Calculated properties

Within rev-vdW-DF2, AsSb5 (Cm) (-2.4% biaxial strain in the (001) plane) is found to have a volume of 30.4 Å³ per atom.

SrRhIn2Al2 (Pmma) was studied in r²SCAN, where its reflectance (450 nm) equals 61 %, its reflectance (550 nm) equals 60 %, its reflectance (633 nm) equals 56 % and its reflectance (650 nm) equals 56 %.

C22H24CoN4O8 (P-1) was studied in r²SCAN+rVV10 shifted to the HSE06 gap, where its refractive index at 589 nm (at 9° from a) equals 1.54, its refractive index at 589 nm (at 25° from c) equals 1.76 and its refractive index at 589 nm (at 25° from b) equals 1.85.

Within r²SCAN with HSE06 band edges, Ge on C's site in 4H-SiC (P63mc) (site 2b at 1/3 2/3 0.44) (remark: further charges may be stable) is found to have a transition level above valence band (+1/0) of 0.66 eV and a transition level below conduction band (+1/0) of 2.49 eV.

LTT La₂NiO₄ was studied in HSE06, where its energy of formation equals -2.92 eV per atom.

Within r²SCAN, a film of ZrGe₂ on ZnO(0001̄) is found to have an interface energy of -2.49 J/m².

Within r²SCAN, Hf2Zr2C3 (C2/m) is found to have an elastic constant (C11) of 349 GPa, an elastic constant (C12) of 89.0 GPa, an elastic constant (C13) of 96.4 GPa, an elastic constant (C22) of 402 GPa, an elastic constant (C23) of 86.4 GPa and an elastic constant (C33) of 368 GPa.

Within r²SCAN+rVV10 shifted to the HSE06 gap, Cs1 Lu1 Mn1 Se3 (Cmcm, no. 63) is found to have an onset of direct absorption at 1 per μm of 3.24 eV, a theoretical onset above band gap of 0.19 eV, an onset of direct absorption at 10 per μm of 3.32 eV, a direct absorption at 589 nm of 0.00 per μm and an efficiency of an ideal solar cell 0.5 μm thick by direct absorption of 2.6 %.